First-principles data

Ca$_4$PtO$_6$ (No. 167)
functional: DFT-r2SCAN
relative change in cell parameter a (%) for a relative volume change of 1%: 0.39
percentage change in lattice constant c for a volume change of 1%: 0.21